{"compound": "orthorhombic GeS", "space_group": "Pnma, #62", "system": "Ga_Ge defect, in the growth that favours it most", "method": "r²SCAN+rVV10 with HSE06 band edges", "defect formation energy of the +1 charge state for E_F at the valence band edge [eV]": 0.79, "defect formation energy of the 0 charge state for E_F at the valence band edge [eV]": 1.14, "defect formation energy of the -1 charge state for E_F at the valence band edge [eV]": 1.78}
{"compound": "Ir₂RhMo", "space_group": "Amm2, #38", "method": "r²SCAN", "computed fundamental gap including spin–orbit effects [eV]": 0.00}
{"compound": "Rh₂Nb", "space_group": "Cmmm, #65", "method": "r²SCAN", "average atomic basin volume of niobium from Bader analysis [Å³]": 12.7, "average atomic basin volume of rhodium from Bader analysis [Å³]": 16.0}
{"compound": "single-layer Sb₂Te₃/In(001)", "method": "r²SCAN+rVV10", "energy per unit area to separate the interface into unrelaxed slabs [J/m^2]": 0.432, "equilibrium interlayer distance d_eq [Å]": 3.055, "work function Φ of the contact [eV]": 4.093, "ΔE_vac on adding the sheet [eV]": 0.162}